trigonal Mn₂Zn₃Sb₄ (No. 156) by r²SCAN+rVV10 → density 6.31 g/cm³, energy above competing phases 96 meV/atom, cohesive energy 2.61 eV/atom, states at Fermi level 0.19 per eV per atom